Computed values

BaYCuS3 in Cmcm, (011) surface by r2SCAN+rVV10 => γ_surf 0.74 J m⁻²
(1 0 1) Be4Cu2PtIr surface in I4/mmm by r2SCAN => γ_surf 2.00 J m⁻²
CaMn2As2 in P-3m1, (10-11) surface, ending in Mn over As by r2SCAN => γ_surf 0.62 J m⁻²
(0 0 1) Nb2Pm3N6 surface in I4/mmm by r2SCAN => γ_surf 1.35 J m⁻²
(0001) BiGeTe3 surface in R-3 by r2SCAN+rVV10 => γ_surf 0.14 J m⁻²
(2 1 1) TiBa2GeO6 surface in Fm-3m by r2SCAN => γ_surf 0.75 J m⁻²
(0 0 1) Ni2Mo surface in I4/mmm, 10.7 Å thick film by r2SCAN => γ_surf 2.37 J m⁻²
(1 1 0) AlTl2Ca7O2 surface in Cmmm by r2SCAN+rVV10 => γ_surf 0.96 J m⁻²
(1 3 0) La4SiO2 surface in Cmcm by r2SCAN => γ_surf 0.74 J m⁻²
Cu2ZnSiTe2Se2 in C2, (100) surface by r2SCAN => γ_surf 0.36 J m⁻²
(1 1 0) Ga2GeTe surface in I-42d, 4.2 Å thick film by HSE06 => γ_surf 0.45 J m⁻²
(0 1 -1) BF12C2ClO2 surface in P1 by r2SCAN+rVV10 => γ_surf 0.08 J m⁻²
(0 0 1) GeNb2Te4 surface in P2/m by r2SCAN+rVV10 => γ_surf 0.17 J m⁻²
(2 1 1) chalcopyrite CdSiSb2 surface by r2SCAN+rVV10 => γ_surf 0.70 J m⁻²
AgFe2OF5 in Pmma, (101) surface by r2SCAN+U => γ_surf 0.62 J m⁻²
(1 0 1) SnZr2O2 surface in I4/mmm by r2SCAN => γ_surf 1.14 J m⁻²